Calculated properties

MoCoSeO6 (P21212, no. 18) by r²SCAN+U+rVV10 -> net moment 0.00 μB/formula unit
Co4Ag3Al7 (P3m1) by PBEsol (remark: another spin order may be lower) -> net moment 3.06 μB/formula unit
Pt4Co2Ru2Fe (Cm, no. 8) by BEEF-vdW (remark: another spin order may be lower) -> net moment 7.89 μB/formula unit
Ga3Ca2Ge (Pmm2, no. 25) by r²SCAN -> net moment 0.00 μB/formula unit
Ga4CoMn3 (P4/mmm, no. 123) by AM05 (remark: another spin order may be lower) -> net moment 7.25 μB/formula unit
TiCaN2 (Pmmn, no. 59) by r²SCAN+rVV10 -> net moment 0.00 μB/formula unit
FeF5 (I4/m, no. 87) by r²SCAN+U -> net moment 3.67 μB/formula unit
Mo2KBr7 (Cmcm, no. 63) by r²SCAN+rVV10 -> net moment 0.00 μB/formula unit
Ta3ScN6 (R3, no. 146) by r²SCAN -> net moment 0.00 μB/formula unit
ZnRhCa2O6 (C2/m, no. 12) by v2-sregTM (remark: other calculations of this phase find no net moment) -> net moment 2.95 μB/formula unit
Fe2As (P4/nmm, no. 129) by OFR2 (remark: in its own antiferromagnetic order) -> net moment 0.00 μB/formula unit
TiCr2NiO6 (R3, no. 146) by r²SCAN-L -> net moment 4.0 μB/formula unit
MnNiRb2S4 (Fddd, no. 70) by r²SCAN+rVV10 -> net moment 0.00 μB/formula unit
IrScAs (F-43m, no. 216) by PBE -> net moment 0.00 μB/formula unit
NbCsTeO6 (P312, no. 149) by r²SCAN -> net moment 0.00 μB/formula unit
CrTiN2 (P4/mmm, no. 123) by LDA (remark: other calculations of this phase find no net moment) -> net moment 2.34 μB/formula unit
hexagonal TbH3O3 (P63/m, no. 176) by r²SCAN (remark: other calculations of this phase find no net moment) -> net moment 6.00 μB/formula unit
Cu3Ni2 (Immm, no. 71) by rev-vdW-DF2 -> net moment 0.29 μB/formula unit
K2Ge2O3 (I213) by r²SCAN+rVV10 -> net moment 0.00 μB/formula unit
ZnSnC8O8N12H20Cl4 (P-1, no. 2) by HSE06+D3 -> net moment 0.00 μB/formula unit
In2S3 (R-3c) by r²SCAN -> net moment 0.00 μB/formula unit
wurtzite MnO (P63mc, no. 186) by r²SCAN+SOC (remark: not the ground state) -> net moment 5.00 μB/formula unit
Fe2Sr2OS2F2 (I4/mmm, no. 139) by r²SCAN -> net moment 0.00 μB/formula unit
Ni5PdMn4 (Pmmm, no. 47) by PBEsol (remark: another spin order may be lower) -> net moment 16.83 μB/formula unit